DFT results

With r2SCAN+rVV10, we obtain for amorphous Si95Sr5 oxynitride with 93% N (remark: a learned potential made the glass) an optical relative permittivity ε_opt of 4.00 and a static dielectric constant ε0 of 8.65.
With r2SCAN+rVV10, we obtain for a-Ga28.1Sn9.9O62 (remark: a learned potential made the glass) an optical relative permittivity ε_opt of 3.84 and a static dielectric constant ε0 of 12.7.
With r2SCAN+rVV10, we obtain for a-Hf25.9Al4.1Zr4.1O66 (remark: a learned potential made the glass) an optical relative permittivity ε_opt of 4.34 and a static dielectric constant ε0 of 19.7.
Calculations on a-Pb23.3Bi14Ba9.3O53.5 with r2SCAN+rVV10 (remark: a learned potential made the glass) yield an optical relative permittivity ε_opt of 4.88 and a static dielectric constant ε0 of 18.9.
With r2SCAN+rVV10, we obtain for amorphous As26In17Se57 (remark: a learned potential made the glass) an optical relative permittivity ε_opt of 8.90 and a static dielectric constant ε0 of 19.7.
Calculations on a-Si30Zr3.3O66.7 with r2SCAN+rVV10 (remark: a learned potential made the glass; the cells have voids) yield an optical relative permittivity ε_opt of 2.34 and a static dielectric constant ε0 of 4.56.
With r2SCAN+rVV10, we obtain for a-Si21.2La10Zr7.3O39.9N21.5 (remark: a learned potential made the glass) an optical relative permittivity ε_opt of 3.91 and a static dielectric constant ε0 of 14.4.
Calculations on a-Hf19.2La12.6Ta3.1O65.1 with r2SCAN+rVV10 (remark: a learned potential made the glass) yield an optical relative permittivity ε_opt of 4.32 and a static dielectric constant ε0 of 23.7.
Calculations on a-In19.5Ge8.4Si5.4Zn5O61.8 with r2SCAN+rVV10 (remark: a learned potential made the glass) yield an optical relative permittivity ε_opt of 3.69 and a static dielectric constant ε0 of 12.0.
With r2SCAN+rVV10, we obtain for a-In–O–Zn (34.4 at.% In, 58.6 at.% O and 7 at.% Zn) (remark: a learned potential made the glass) an optical relative permittivity ε_opt of 4.60 and a static dielectric constant ε0 of 16.3.
Calculations on a-GeTeSe (atomic ratio Ge:Te:Se = 32:33:35) with r2SCAN+rVV10 (remark: a learned potential made the glass) yield an optical relative permittivity ε_opt of 9.99 and a static dielectric constant ε0 of 15.7.
With r2SCAN+rVV10, we obtain for a-Si16.2Al13.1Mg9.3O61.4 (remark: a learned potential made the glass) an optical relative permittivity ε_opt of 2.52 and a static dielectric constant ε0 of 6.71.
With r2SCAN+rVV10, we obtain for a-Si32.9B3.7O47.6N15.9 (remark: a learned potential made the glass) an optical relative permittivity ε_opt of 2.50 and a static dielectric constant ε0 of 4.57.
With r2SCAN+rVV10, we obtain for a-Al31.6B8.4O60 (remark: a learned potential made the glass) an optical relative permittivity ε_opt of 2.71 and a static dielectric constant ε0 of 7.41.
With r2SCAN+rVV10, we obtain for amorphous Al37Si33B30 oxynitride with 24% N (remark: a learned potential made the glass) an optical relative permittivity ε_opt of 2.77 and a static dielectric constant ε0 of 6.20.
Calculations on a-Sn19.7Ga9.1Zn9.1O62.1 with r2SCAN+rVV10 (remark: a learned potential made the glass) yield an optical relative permittivity ε_opt of 4.14 and a static dielectric constant ε0 of 14.1.
Calculations on a-Si26.3Mg14.8O41.8N17.1 with r2SCAN+rVV10 (remark: a learned potential made the glass) yield an optical relative permittivity ε_opt of 2.93 and a static dielectric constant ε0 of 7.63.
With r2SCAN+rVV10, we obtain for a-Zr14.1Hf13.8Al7.4O60.1N4.5 (remark: a learned potential made the glass) an optical relative permittivity ε_opt of 4.48 and a static dielectric constant ε0 of 20.7.
With r2SCAN+rVV10, we obtain for a-Si40.8O14.2N45 (remark: a learned potential made the glass) an optical relative permittivity ε_opt of 3.68 and a static dielectric constant ε0 of 7.51.